{"compound": "ScNi2GaAl4", "space_group": "I4/mmm", "method": "r2SCAN", "calculated band gap [eV]": 0.00}
{"compound": "Na₂MgSnS₄", "space_group": "I4̄, tetragonal", "method": "r2SCAN+rVV10", "calculated band gap [eV]": 2.85}